## Si [No. 11]
GFN1-xTB (tight binding) results
cell volume V (10 atoms): 226.5 Å³

## AsSeBr [No. 156]
PET-OMat-S+D3(BJ) (machine-learned potential) results
cell volume V (3 atoms): 77.47 Å³
volume per atom: 25.82 Å³

## Ti$_{3}$ZrO$_{8}$ [No. 8]
rigid-ion Morse (force field) results
cell volume V: 292.8 Å³
number of formula units Z: 2

## ZnCdMg$_{2}$O$_{4}$ [No. 123]
DFT (PBEsol) results
cell volume V: 85.30 Å³
number of atoms in the cell: 8

## La2Pb5 [Cmmm]
r2SCAN+rVV10 results
cell volume V (28 atoms): 840.8 Å³

## Pd$_{2}$ScY [No. 71]
PET-OMAD-S (machine-learned potential) results
cell volume V (8 atoms): 153.1 Å³

## KCsSe [No. 216]
DFT-LDA results
cell volume V (12 atoms): 485.8 Å³

## ScIn3O6 [R3]
DFT (PBEsol) results
cell volume V (hexagonal axes): 374.9 Å³
number of atoms in the cell: 30
volume per atom: 12.50 Å³

## Zr3Co4Ge4 [Immm]
r2SCAN meta-GGA results
cell volume V (22 atoms): 325.0 Å³

## CdOHF [No. 160]
r2SCAN+D4 results
cell volume V (hexagonal axes): 152.6 Å³
number of atoms in the cell: 12
volume per atom: 12.72 Å³

## Ce2AuZnSi2 [P-6m2]
DFT (PBEsol) results
cell volume V: 123.9 Å³
number of atoms in the cell: 6

## CoPt2Ni [P4/mmm]
WC results
cell volume V: 52.06 Å³
number of atoms in the cell: 4

## RhAlF$_{6}$ [No. 148]
PET-MAD-S 1.6+D3(BJ) (machine-learned potential) results
cell volume V (hexagonal axes): 261.5 Å³
number of atoms in the cell: 24

## La$_{2}$O$_{3}$ [No. 60]
SevenNet-l3i5 (machine-learned potential) results
cell volume V (Z = 4): 348.1 Å³

## Li2Ca4SbAsO2 [P4/mmm]
r2SCAN+rVV10 results
cell volume V (Z = 1): 186.2 Å³

## Nb$_{2}$B$_{3}$ [No. 63]
r2SCAN meta-GGA results
cell volume V (20 atoms): 201.6 Å³
volume per atom: 10.08 Å³